DFT results

## ZnAl2O4 spinel
GGA-PBE results
cell volume V: 546.8 Å³
number of formula units Z: 8

## AgPbZn2O4 [#121]
r²SCAN results
volume of the unit cell (16 atoms): 233.1 Å³
volume per atom: 14.57 Å³

## ordered Mg0.5Cd0.25Zn0.25Te [#115]
PET-OMat-S+D3(BJ) (machine-learned potential) results
cell volume: 257.7 Å³
number of atoms in the cell: 8

## AuIn2 [Fm-3m]
vdW-DF-cx results
volume of the conventional unit cell: 285.2 Å³
number of formula units Z: 4

## Ti6Cd2P [#189]
r²SCAN results
cell volume: 156.4 Å³
number of atoms in the cell: 9
volume per atom: 17.37 Å³

## LuTeCl [#59]
r²SCAN+D4 results
cell volume V: 190.1 Å³
number of formula units Z: 2
volume per atom: 31.69 Å³

## monoclinic HfO2
MACE-MPA-0 (a learned potential that was trained on PBE), at its own relaxed structure and not DFT's results
volume of the unit cell (Z = 4): 141.0 Å³

## HfFeH3 [Cmcm]
r²SCAN results
unit cell volume (20 atoms): 155.2 Å³
volume per atom: 7.760 Å³

## In5SbAs4 [R3m]
MACE-MPA-0 (machine-learned potential) results
unit cell volume (hexagonal axes): 929.9 Å³
number of formula units Z: 3

## BaSiOSe2 [#19]
SevenNet-0 (machine-learned potential) results
unit cell volume (20 atoms): 532.8 Å³
volume per atom: 26.64 Å³

## Lu3TlAs2S2 [#166]
rev-vdW-DF2 results
unit-cell volume (hexagonal axes, 24 atoms): 572.4 Å³

## TiNbGe [#189]
r²SCAN results
volume of the conventional unit cell (Z = 3): 148.0 Å³

## TiNbCN [#156]
r²SCAN results
unit-cell volume (Z = 1): 41.75 Å³

## CuAgCoBr4 [#82]
SOGGA results
unit cell volume: 362.2 Å³
number of formula units Z: 2

## SrRhSn4 [Cmcm]
r²SCAN results
conventional cell volume (Z = 4): 600.0 Å³

## Al3CrVSiO12 [#2]
r²SCAN results
unit cell volume (Z = 2): 410.0 Å³

## Ti3TaIn2C2 [#156]
HSE results
unit cell volume: 119.3 Å³
number of formula units Z: 1

## LaGdO3 [#62]
r²SCAN results
unit cell volume (20 atoms): 315.6 Å³
volume per atom: 15.78 Å³

## KLaCr2O8 [#14]
HSE results
volume of the unit cell (48 atoms): 734.4 Å³

## WMo2O7 [#2]
r²SCAN+rVV10 results
volume of the conventional unit cell: 450.4 Å³
number of formula units Z: 4
volume per atom: 11.26 Å³

## stannite-type Cu2ZnGeTe4
GGA-PBEsol results
unit-cell volume (Z = 2): 426.3 Å³

## TaVN2 [P3m1]
GGA-PBE results
conventional cell volume (Z = 2): 95.09 Å³

## Ni2GeSi [#25]
PET-OMat-S (machine-learned potential) results
unit-cell volume: 54.74 Å³
number of formula units Z: 1

## Si3S7 [#1]
r²SCAN+rVV10 results
unit cell volume (Z = 8): 2020 Å³

## LiB22N22 [C2/m]
r²SCAN+D4 results
unit cell volume: 785.7 Å³
number of atoms in the cell: 90

## BaNi2Si [#166]
LDA results
conventional cell volume (hexagonal axes, 12 atoms): 222.8 Å³

## Ti2OsIrCu2 [#99]
GGA-PBE results
volume of the unit cell (Z = 1): 84.60 Å³

## Ga6NP3Sb2 [#156]
GGA-PBE results
cell volume V: 265.8 Å³
number of formula units Z: 1
volume per atom: 22.15 Å³

## vacancy-ordered double perovskite Cs2PtI6
GGA-PBEsol results
cell volume V (Z = 4): 1437 Å³
volume per atom: 39.92 Å³

## CeMgAg2 [#225]
GGA-PBE results
unit cell volume: 367.7 Å³
number of atoms in the cell: 16

## Sc3RhNi2 [P4/mmm]
GGA-PBEsol results
unit cell volume: 93.31 Å³
number of atoms in the cell: 6

## ordered LiAl0.25Ga0.75O2 [#1]
MACE-MPA-0 (machine-learned potential) results
unit cell volume: 177.4 Å³
number of atoms in the cell: 16